Within HSE, Ba2SO in C2/m (P2/m order with 25% unlike pairs) (remark: doubtful: a label or description may not fit the structure that was computed) is found to have an energy relative to the Pnnm order of -14.67 meV/atom.